DFT results

Formula & Symmetry & Method & Result \\
\hline
GaCs₂P & P-62m & r2SCAN & cell volume 510.6 Å³; number of atoms in the cell 12 \\
SnSiGe2 & P-4m2 & LDA & unit cell volume (4 atoms) 96.18 Å³ \\
Ga₂Te₅ & Cmc2₁ & r²SCAN+D3(BJ) & volume of the unit cell 907.6 Å³; number of atoms in the cell 28; volume per atom 32.41 Å³ \\
PtZrS₄ & P2/m & PET-OMAD-S+D3(BJ) (machine-learned potential) & cell volume 110.2 Å³; number of atoms in the cell 6 \\